Compound  Space group  Case  Theory  Result
Mn2CoGe  Imm2  -  r²SCAN  energy lowering from the most stable collinear to a spiral spin structure 0.0 meV per magnetic atom; twist rate of the spin spiral 0 ° per nm; angular deviation δθ from collinearity for the nearest twisted spin pair in the magnetic spiral 0.00 °; fractional lowering of the spin-twist energy by competing exchange 50 %
Sr5Mo2N7  P-1  interstitial H  HSE  transition level (1+/1−) above Ev 1.02 eV; transition level (1+/1−) below Ec 1.07 eV
TiVNi2Si4  I4/mmm  -  r2SCAN+rVV10  calculated band-gap energy 0.00 eV
WPt6Ga  P4/mmm  -  r²SCAN  electric field gradient Vzz at Ga 0.84 ×10²¹ V/m²; Ga-site field-gradient asymmetry parameter 0.00; modulus of the gallium nuclear quadrupole coupling e²Qq/h 3.47 MHz; highest Ga NQR frequency 1.74 MHz